First-principles data

Q: What does r²SCAN+U give for RbNaPu2I8 (space group P2/m)?
A: The energy above the hull (EAH) is 51 meV per atom and the mass per unit volume is 4.73 g/cm3.

Q: What does r²SCAN+rVV10 give for PaRb3Se8 (space group No. 121)?
A: The energy above the hull (EAH) is 0.0 meV per atom, the cohesive energy per atom is 3.68 eV per atom, the mass per unit volume is 4.70 g/cm3 and the heat of formation with spin-orbit effects included is -1.102 eV per atom.

Task: estimate the r²SCAN+rVV10 result for Sn3HgTl2Br8 (space group No. 160).
Answer: energy above the hull (EAH) 138 meV per atom, cohesive energy per atom 2.67 eV per atom, mass per unit volume 4.88 g/cm3 and heat of formation with spin-orbit effects included -0.651 eV per atom

Q: What does r²SCAN+U give for MnLiHP2O7 (space group No. 2)?
A: The energy above the hull (EAH) is 26 meV per atom and the mass per unit volume is 3.07 g/cm3.

Task: estimate the r²SCAN+rVV10 result for C14H14N4S2 (space group P21/c).
Answer: energy above the hull (EAH) 203 meV per atom, cohesive energy per atom 4.89 eV per atom and mass per unit volume 1.48 g/cm3

Q: What does r²SCAN give for CrAsTe (space group P213)?
A: The energy above the hull (EAH) is 5 meV per atom, the cohesive energy per atom is 3.22 eV per atom, the mass per unit volume is 6.48 g/cm3 and the heat of formation with spin-orbit effects included is -0.337 eV per atom.

Task: estimate the r²SCAN+rVV10 result for GaTlBr3 (space group No. 14).
Answer: energy above the hull (EAH) 0.0 meV per atom, cohesive energy per atom 2.90 eV per atom, mass per unit volume 5.24 g/cm3 and heat of formation with spin-orbit effects included -0.900 eV per atom

Q: What does r²SCAN+rVV10 give for PaFr3S4 (space group No. 65)?
A: The energy above the hull (EAH) is 0.0 meV per atom, the mass per unit volume is 5.84 g/cm3 and the heat of formation with spin-orbit effects included is -1.605 eV per atom.